Computed values

crystal; symmetry; theory; remark; result
CsCN; Pmmn; r²SCAN0; -; "unit-cell volume (Z = 2) 187.0 Å³; volume per atom 31.17 Å³"
Zn₃Al₃Si₂TaO₁₄; P321; r²SCAN-L; -; "unit-cell volume (23 atoms) 246.2 Å³; volume per atom 10.70 Å³"
CrCo4Al5; P4/mmm; r2SCAN meta-GGA; -; "unit-cell volume 120.7 Å³; number of atoms in the cell 10"
RbAgCuBr₄; I4̄m2; GGA-PBEsol; -; unit-cell volume (Z = 2) 479.7 Å³
Lu2W3O12; Pbcn; r²SCANh; -; "unit-cell volume 1373 Å³; number of atoms in the cell 68; volume per atom 20.19 Å³"
Pd₄Cd₂Ag₃; Immm; MACE-MPA-0 (machine-learned potential); -; unit-cell volume (Z = 2) 309.6 Å³
Si₈Ge₃C₃Sn₂; P3m1; GGA-PBE; -; unit-cell volume (Z = 1) 301.4 Å³
Co₃Ga; P6₃/mmc; r2SCAN meta-GGA; -; "unit-cell volume 91.04 Å³; number of atoms in the cell 8"
Ag₄Au₄Se₃S; Cm; GGA-PBEsol; -; "unit-cell volume 555.6 Å³; number of atoms in the cell 24"
Pd4Ag3Al; I4/mmm; HSE06 hybrid DFT; -; "unit-cell volume 251.5 Å³; number of atoms in the cell 16; volume per atom 15.72 Å³"
RbScO₂; P6₃/mmc; GGA-PBE; -; "unit-cell volume 119.8 Å³; number of formula units Z 2; volume per atom 14.97 Å³"
AgAuCd₂Sb₂; R3m; MACE-MPA-0 (machine-learned potential); -; "unit-cell volume (hexagonal axes) 444.5 Å³; number of atoms in the cell 18"
Cd₂SSe; Cm; GGA-PBEsol; -; "unit-cell volume 635.5 Å³; number of formula units Z 6"
YPdAu₄; Cmcm; SevenNet-0 (machine-learned potential); doubtful: it relaxed to a cell whose proportions differ from the given one's by over 8%; unit-cell volume (Z = 4) 463.3 Å³
InGa₂AlSb₄; P1; GGA-PBE; -; "unit-cell volume 253.3 Å³; number of formula units Z 1; volume per atom 31.66 Å³"
Sn₃As₄; P4̄3m; r2SCAN meta-GGA; -; "unit-cell volume 196.6 Å³; number of atoms in the cell 7"